{"formula": "SiO2", "sg": "C2/m", "xc": "vdW-DF2", "cell volume [Å³]": 157.1, "number of atoms in the cell": 18, "volume per atom [Å³]": 8.727}
{"formula": "In2GaBP3Sb", "sg": "Amm2, orthorhombic", "xc": "TM", "remark": "doubtful: the cell isn't fully relaxed", "unit cell volume (16 atoms) [Å³]": 350.5}